Ta₅VCo₁₀ [Immm], (001) plane strained biaxially by +1.5%
functional: PBEsol+DMFT
γel: 68.80 mJ/(mol K²)

RuPt3 [P4/mmm]
functional: PBEsol+DMFT
γel: 13.216 mJ/(mol K²)

Y3Ru2Ni [P4/mmm], +1% biaxial strain in the (110) plane
functional: PBEsol+DMFT
γel: 6.336 mJ/(mol K²)

(010)-oriented TiW surface [Cmme], 4.5 Å thick layer
functional: PBEsol+DMFT
γel: 11.544 mJ/(mol K²)

Co₂RhAl [P4/mmm]
functional: PBEsol+DMFT
γel: 47.12 mJ/(mol K²)

VRe8 [I4/mmm]
functional: PBEsol+DMFT
γel: 21.690 mJ/(mol K²)

TaNb₂S₃Se₃ [Cm]
functional: PBEsol+DMFT
γel: 20.925 mJ/(mol K²)

Pb₃V₂O₇ [I4/mmm]
functional: PBEsol+DMFT
γel: 20.38 mJ/(mol K²)

Ru₂ZnO₆ [P4₂/mnm]
functional: PBEsol+DMFT
γel: 15.012 mJ/(mol K²)

Zr3TiFe2Al6 [R3m]
functional: PBEsol+DMFT
γel: 59.32 mJ/(mol K²)

MgYNi₂Si₂ [P-3m1]
functional: PBEsol+DMFT
γel: 7.530 mJ/(mol K²)

PdNi₂Cd₃ [P4/mmm]
functional: PBEsol+DMFT
γel: 7.722 mJ/(mol K²)

TiIn3 [I4/mmm]
functional: PBEsol+DMFT
γel: 5.652 mJ/(mol K²)

(001)-oriented Ti₄VN₄ surface [I4/m], 4.2 Å thick layer
functional: PBEsol+DMFT
γel: 24.345 mJ/(mol K²)

FeCo8 [I4/mmm], -1% uniaxial strain along [100]
functional: PBEsol+DMFT
γel: 101.79 mJ/(mol K²)

TiSn [P6/mmm]
functional: PBEsol+DMFT
γel: 9.452 mJ/(mol K²)